DFT results

[r2SCAN+rVV10] VO5P in C2/m: cell volume V (28 atoms) = 320.9 Å³
[PBEsol] InAlGaBP4 in Pm: conventional cell volume = 152.3 Å³, number of atoms in the cell = 8
[r2SCAN] CoFeP4 in P21/c: volume of the unit cell = 153.8 Å³, number of formula units Z = 2
[PET-OMAD-S (machine-learned potential)] Pt4Zn2InGa in Amm2: volume of the unit cell = 479.2 Å³, number of formula units Z = 4, volume per atom = 14.97 Å³
[PET-OMat-S (machine-learned potential)] AlZrMg in P-62m: unit-cell volume (9 atoms) = 180.6 Å³
[MACE-MPA-0 (machine-learned potential)] hcp Nb: unit cell volume = 37.60 Å³, number of atoms in the cell = 2
[PET-OMAD-S+D3(BJ) (machine-learned potential)] TiHf3S2Se6 in C2: volume of the conventional unit cell = 506.9 Å³, number of atoms in the cell = 24
[revPBE+D3] hcp Mg: unit cell volume (2 atoms) = 42.46 Å³